| Formula | Symmetry | Theory | Remark | Magnetic moment per formula unit [μB] |
|---|---|---|---|---|
| tetragonal Fe₃Co₇ | P4/mmm | r2SCAN+rVV10 | - | 21.78 |
| hexagonal ScTiN₂ | P6₃/mmc | r2SCAN meta-GGA | - | 0.00 |
| orthorhombic KMnFeF₆ | Pmmm | r2SCAN+rVV10 | - | 0.00 |
| MgAg4Bi2 | C2/c | r2SCAN+rVV10 | - | 0.00 |
| monoclinic SrY₂TiO₆ | P2₁ | r2SCAN meta-GGA | - | 0.00 |
| cubic Zr₃GaC₄ | Pm3̄m | r2SCAN meta-GGA | - | 0.00 |
| tetragonal TbNi₂B₂C | I4/mmm | r2SCAN meta-GGA | 4f moments left out | 0.00 |
| In2TiAlSb2P2 | P1 | r2SCAN meta-GGA | another spin order may be lower | 1.00 |
| monoclinic Li₃CoAs₂O₈ | P2₁/c | r2SCAN meta-GGA | another spin order may be lower | 2.00 |
| tetragonal La₂Rh₄FeBi₃ | P4̄m2 | AM05 | not the ground state | 3.03 |
| rhombohedral ErBiO₃ | R3c | r2SCAN meta-GGA | 4f moments left out | 0.00 |
| Ti2Ni9Sn | R-3m | r2SCAN meta-GGA | - | 0.00 |
| hexagonal ScTiCu | P6̄2m | BEEF-vdW | another spin order may be lower | 0.69 |
| monoclinic trivanadium heptoxide | P2₁/c | r2SCAN+D4 | the magnetic order is undecided | 1.0 |
| tetragonal Cd₆FeO₈ | I4/mmm | r2SCAN meta-GGA | the magnetic order is undecided | 0.00 |
| Hf3Co3Ge2Si | P-6 | DFT (PBE) | doubtful; another spin order may be lower | 0.91 |
| cubic Dy₃AlN | Pm3̄m | MS2 | another spin order may be lower | 14.57 |
| monoclinic AgMnBr₃ | C2/m | SOGGA | other calculations of this phase find no net moment | 5.0 |
| orthorhombic Mn₂CoFe₃ | Cmmm | PBEsol+SOC | another spin order may be lower | 0.86 |
| ZnSnP2 | Pna21 | r2SCAN meta-GGA | - | 0.00 |
| monoclinic Rb₃Ba₂UO₆ | C2/m | r2SCAN+U | - | 1.00 |
| monoclinic Rb₂Ge₂Se₅ | C2/c | r2SCAN+rVV10 | - | 0.00 |
| orthorhombic sodium tetrachloropalladate | Cmmm | r2SCAN+rVV10 | - | 0.00 |
| Ca7Si16O39 | R3 | DFT (PBEsol) | - | 0.00 |
| monoclinic Cs₃InO₃ | P2₁/c | r2SCAN meta-GGA | - | 0.00 |
| monoclinic SrCaCrTiO₆ | Pc | r2SCAN+U | - | 0.00 |
| monoclinic Li₂TiCrS₄ | P2/m | SCAN | - | 4.00 |
| monoclinic Cu₂RhTiO₆ | P2₁ | r2SCAN meta-GGA | - | 0.00 |
| orthorhombic VPt₂Si₂Ge | Fmmm | DFT (PBE) | - | 0.00 |
| LuCuGe | Pnma | DFT (PBEsol) | - | 0.00 |
| clinopyroxene LiCrGe₂O₆ | P2₁/c | PBE+U | - | 3.0 |
| orthorhombic CaV₂As₂O₁₀ | Fdd2 | PBE+U | another spin order may be lower | 2.00 |